Calculated properties

Task: estimate the r2SCAN meta-GGA result for Mn4Ni4Pt5 (I4/m).
Answer: theoretical band gap including spin-orbit coupling 0.00 eV

Q: What does r2SCAN+rVV10 give for ordered VSe$_{1.5}$S$_{0.5}$ (P$\bar{6}$m2)?
A: The elastic tensor component C$_{11}$ is 150 GPa, the elastic tensor component C$_{12}$ is 46.6 GPa, the elastic tensor component C$_{13}$ is 12.1 GPa, the elastic tensor component C$_{33}$ is 43.0 GPa and the elastic tensor component C$_{44}$ is 9.8 GPa.

Q: What does r2SCAN meta-GGA give for NbRhIrIn (I$\bar{4}$m2)?
A: The theoretical bandgap energy is 0.00 eV.

Q: What does r2SCAN meta-GGA give for Y5Fe2B6 (R-3m)?
A: The formation energy is -0.44 eV atom⁻¹.

Task: estimate the r2SCAN meta-GGA result for Mg$_4$ThS$_6$ (Cmcm).
Answer: formation energy -1.82 eV atom⁻¹

Q: What does r2SCAN+rVV10 give for amorphous Ge$_{10}$As$_{17}$Se$_{73}$ (remark: a learned potential made the glass; its conductivities tend to be high)?
A: The Cahill-Pohl minimum thermal conductivity at room temperature is 0.24 W/(m·K), the Cahill-Pohl lower limit to the thermal conductivity at high T is 0.24 W/(m·K), the compressional wave velocity is 2.06 km/s and the shear sound velocity is 1.08 km/s.

Q: What does r2SCAN+rVV10 give for RbLiRuCl6 (P312)?
A: The n(Rb 4p) per atom summed over filled states is 6.0, the normalized first moment of the occupied Rb 4p projected density of states about the VBM is -9.84 eV, the n(Ru 4d) per atom summed over filled states is 6.2, the normalized first moment of the occupied Ru 4d projected density of states about the VBM is -3.48 eV, the n(Cl 3p) per atom summed over filled states is 5.5 and the normalized first moment of the occupied Cl 3p projected density of states about the VBM is -2.74 eV.

Task: estimate the r2SCAN+rVV10 result for C$_{11}$H$_7$NO$_2$ (P$\bar{1}$).
Answer: average QTAIM charge of C 0.25 e, average QTAIM charge of O -1.18 e and average QTAIM charge of N -1.30 e